DFT results

r2SCAN predicts that the (101̄0) facet of Ta₂V₃Si (P6₃/mmc) (top layer 2 Si, then 2 V) has a work function of 4.8 eV. r2SCAN predicts that the (0001) surface of LaNi3Al9 (R32) (ending in La2Al3 over 3 Al) has a work function of 3.1 eV. r2SCAN gives the (110) surface of LaIr2 (Fd-3m) (ending in LaIr over Ir) a work function of 2.9 eV. HSE06 predicts that a sheet of TaMoS₃Te (P2/m) (3 layers) (remark: doubtful) has a work function of 5.1 eV. r2SCAN+SOC gives the (001) facet of PtAu₅Cu₆ (Immm) (5.9 Å film) a work function of 4.9 eV. r2SCAN gives the (112̄2) facet of Sc₂Tc₃Ru (P6₃/mmc) a work function of 3.9 eV. PBEsol gives a (010) film of Mg₂PtAg₃O₆ (about 14 Å thick ({11-20} on the underlying hexagonal axes), with Ca for the outermost Mg) a work function of 3.7 eV. HSE06 gives the (100) facet of RuCo₂CuAl₄ (I4/mmm) (9.8 Å film) (remark: doubtful) a work function of 4.9 eV. PBEsol gives the (110) facet of Ag₇Cu₃ (P4/mmm) (8.1 Å film) a work function of 4.4 eV. r2SCAN+rVV10 gives the (001) surface of BaSr2SnO (P4/mmm) (ending in half a plane of Sr2O over BaSn) a work function of 2.0 eV. r2SCAN predicts that the (112̄0) facet of EuCo₂Al₉ (P6/mmm) (top layer 2 Al, then 2 Al and EuCo₂Al₃) has a work function of 4.2 eV. r2SCAN gives the (210) surface of Ta5As4 (I4/m) a work function of 3.9 eV. r2SCAN predicts that the (010) facet of Ti₄N (Cmmm) has a work function of 3.9 eV. r2SCAN predicts that the (211) facet of cubic SrVO₃ has a work function of 3.9 eV. PBEsol gives the (110) facet of Au₂Zn₂Al (Cmc2₁) (12.5 Å film) (remark: doubtful: the cells may differ in a second way, such as a distortion that only some of them made, so their differences needn't come from the stated change) a work function of 4.5 eV. r2SCAN predicts that the (001) facet of Mg₇In (I4/mmm) (top layer 2 Mg, then 2 Mg and MgIn) has a work function of 3.8 eV.